r2SCAN+U gives Fe1 Fr1 O8 S2 [P-3] an E_hull of 0.0 meV/atom, a density ρ of 4.11 g/cm3 and a spin-orbit-corrected formation energy per atom of -1.782 eV/atom.

r2SCAN+rVV10 gives In2 O2 Sn1 [I4/mmm] a density ρ of 6.86 g/cm3, an energy relative to competing phases of 334 meV/atom, an E_coh per atom of 3.83 eV/atom and a density of states at the Fermi level of 0.36 per eV per atom.